With HSE06, we obtain for TaNiCo [P63/mmc] a unit-cell volume of 75.41 Å³ and a number of atoms in the cell of 6.
With PET-OMAD-S (machine-learned potential), we obtain for Zr2As [I4/mmm] a volume of the unit cell (Z = 4) of 229.8 Å³ and a volume per atom of 19.15 Å³.
Calculations on CoPt3 [Pm-3m] with r2SCAN yield a unit cell volume (Z = 1) of 58.00 Å³ and a volume per atom of 14.50 Å³.
With LDA, we obtain for LaPd5P [P4/mmm] a unit-cell volume (7 atoms) of 113.8 Å³.
Calculations on Hf2TiO6 [C2/c] with r2SCAN+U yield a volume of the conventional unit cell (36 atoms) of 392.0 Å³.
With r2SCAN, we obtain for Mg6S3OSe2 [P1] a volume of the conventional unit cell of 257.2 Å³, a number of formula units Z of 1 and a volume per atom of 21.44 Å³.
Calculations on ZnPuCl6 [P-31m] with r2SCAN+rVV10 yield a unit cell volume of 216.0 Å³ and a number of atoms in the cell of 8.
With MS2, we obtain for Y3Ga5O12 [Ia-3d] a unit cell volume of 1859 Å³ and a number of formula units Z of 8.
Calculations on HfAu2 [I4/mmm] with MACE-MPA-0 (a learned potential that was trained on PBE), at its own relaxed structure and not DFT's yield a unit cell volume (6 atoms) of 112.1 Å³.
Calculations on FeCoPt6Cu8 [P-1] with EAM (force field) yield a cell volume of 198.0 Å³ and a number of atoms in the cell of 16.
Calculations on Pb2Ge3Se5 [R-3m] with PBEsol yield a volume of the conventional unit cell (hexagonal axes, 30 atoms) of 723.4 Å³ and a volume per atom of 24.11 Å³.
With PBEsol, we obtain for Ge2Sb2SeTe4 [Cm] a cell volume V (Z = 2) of 520.8 Å³ and a volume per atom of 28.93 Å³.